We ran r²SCAN+rVV10 on Ag2OsBr6 (R-3) and found that its monolayer electron affinity is 5.74 eV, its monolayer thickness t (top to bottom atomic plane) is 2.96 angstrom, its layer-to-layer distance in the crystal is 5.79 angstrom and its shortest interlayer contact is 3.69 angstrom.

We ran r²SCAN+rVV10 on ZrGeTeSe3 (Cmc21) and found that its monolayer electron affinity is 3.95 eV, its monolayer thickness t (top to bottom atomic plane) is 7.06 angstrom, its layer-to-layer distance in the crystal is 8.08 angstrom and its shortest interlayer contact is 3.87 angstrom.

We ran r²SCAN+rVV10 on MoNF3 (P-1) and found that its monolayer electron affinity is 6.21 eV, its monolayer thickness t (top to bottom atomic plane) is 5.25 angstrom, its layer-to-layer distance in the crystal is 4.40 angstrom and its shortest interlayer contact is 2.45 angstrom.